## ZrSnTe3 (space group P21/m)
hybrid DFT (HSE06) results
magnetic moment: 0.00 μB/atom